Simulation summary

formula  space group  theory  result
C2 La2 Mo1  P4$_{2}$/mnm  r2SCAN  unit cell volume 364.6 Å³; number of atoms in the cell 20
Fe5 Mn1 Rh6  Cmmm  r2SCAN  unit cell volume (Z = 2) 325.4 Å³; volume per atom 13.56 Å³
Ga2PN  P-4m2  PBEsol  cell volume V (Z = 1) 63.29 Å³
O7 Te1 V2  P2$_{1}$2$_{1}$2$_{1}$  r2SCAN  unit cell volume 682.0 Å³; number of formula units Z 4; volume per atom 17.05 Å³
Cd3 Ni4 Si3  Pm  PBEsol  conventional cell volume (Z = 1) 144.8 Å³; volume per atom 14.48 Å³
H13 N3 O8 S2  C2/c  r2SCAN+rVV10  unit cell volume (Z = 4) 855.9 Å³; volume per atom 8.230 Å³
Al2 N1 Sc6  Fm-3m  r2SCAN  unit cell volume 696.8 Å³; number of atoms in the cell 36
Bi2 Cu1 Mn2 Ni1  P-4m2  PBEsol  unit cell volume (6 atoms) 112.2 Å³
Mg30 Ni1 O32 Sr1  P4/mmm  r2SCAN+U  volume of the conventional unit cell (Z = 1) 612.5 Å³
Co2 Ni1 Si6  P-3m1  r2SCAN  cell volume (9 atoms) 113.3 Å³
Be1 S1 Se4 Zn4  R3m  r2SCAN+D4+SOC  volume of the conventional unit cell (hexagonal axes) 622.7 Å³; number of formula units Z 3
I2 La2 N1  R-3m  r2SCAN+rVV10  volume of the conventional unit cell (hexagonal axes, Z = 3) 443.0 Å³
C$_{4}$H$_{12}$Br$_{4}$FeAs  F-43m  r2SCAN+rVV10  unit cell volume (88 atoms) 1318 Å³
Br6 Cd1 Pb2  P-31m  r2SCAN+rVV10  volume of the unit cell 301.2 Å³; number of atoms in the cell 9; volume per atom 33.47 Å³
Na4Cu2PSb  Amm2  r2SCAN  volume of the unit cell 350.5 Å³; number of formula units Z 2; volume per atom 21.91 Å³
Al3 As1 Sb2  Cc  PBEsol  unit cell volume (24 atoms) 648.5 Å³; volume per atom 27.02 Å³
O1 S1 Si1  Cmc2$_{1}$  r2SCAN+rVV10  cell volume 217.1 Å³; number of atoms in the cell 12; volume per atom 18.09 Å³
Ga2 N4 Si1 Zn1  Pmm2  PBEsol  unit-cell volume 87.04 Å³; number of formula units Z 1; volume per atom 10.88 Å³
BaCa3O4  Pm-3m  HSE06  unit cell volume 128.7 Å³; number of formula units Z 1; volume per atom 16.08 Å³
CaSi2  I41/amd  PET-OMAD-S (machine-learned potential)  unit cell volume 239.4 Å³; number of formula units Z 4
Bi2 S3 Se1  Cm  r2SCAN+D3(BJ)  unit cell volume (24 atoms) 597.5 Å³
defect chalcopyrite CdGa$_{2}$Se$_{4}$  -  PBE  unit cell volume (14 atoms) 378.5 Å³
Ba1 Ni1 O1 Se1  Cmcm  PBE  volume of the conventional unit cell (16 atoms) 325.4 Å³
Cs1 In2 Na1 Si2  P4mm  r2SCAN  unit cell volume (6 atoms) 185.6 Å³; volume per atom 30.94 Å³